DFT results

crystal	space group	theory	result
LaPdP	No. 109	optB88-vdW	cell volume 259.7 Å³; number of formula units Z 4
Ba<sub>2</sub>Sr<sub>4</sub>N<sub>3</sub>I<sub>3</sub>	No. 164	r²SCAN+rVV10	cell volume (Z = 1) 336.6 Å³
La2MgZn	P4/mmm	DFT-PBE	cell volume (4 atoms) 115.0 Å³
Ga<sub>3</sub>B<sub>2</sub>As<sub>5</sub>	No. 160	DFT (LDA)	cell volume (hexagonal axes) 555.3 Å³; number of formula units Z 3